We ran vdW-DF-cx on tetragonal CdHg2Zn2Se5 (space group I-4m2, #119) (biaxially strained by +2% in the (001) plane, cell otherwise fixed) (remark: doubtful: the gap is so narrow that the bands may be crossed or inverted) and found that its calculated smallest direct gap is 0.127 eV.

We ran HSEsol on trigonal Mg3HgO4 (space group P3m1, #156) and found that its calculated smallest direct gap is 1.374 eV.

When HP1-SiS2 (under uniaxial strain of +2.4% in the [010] direction) is calculated with r2SCAN, the calculated smallest direct gap is 3.897 eV.

When monoclinic BaSr4N2Te2 (space group C2/m, #12) is calculated with AM05, the calculated smallest direct gap is 0.849 eV.

When vacancy-ordered double perovskite Rb2SeBr6 (space group Fm-3m) is calculated with DD-r²SCANH, the calculated smallest direct gap is 3.634 eV.

We ran PBEsol on tetragonal Pb5S2SeTe2 (space group I4mm, #107) (ε_biax = +1% in the (110) plane) and found that its calculated smallest direct gap is 0.545 eV.

When trigonal MgZn5Se2Te4 (space group P3m1, #156) (biaxially strained by +2.4% in the (0001) plane, cell otherwise fixed) is calculated with DD-RSH-CAM, the calculated smallest direct gap is 1.852 eV.